At the GFN1-xTB (tight binding) level, InGa2BP4 (R3m) (under biaxial strain of -0.5% in the (0001) plane) shows an elastic strain energy of 0.502 meV atom⁻¹ and an average in-plane stress (tensile positive) of -0.778 GPa.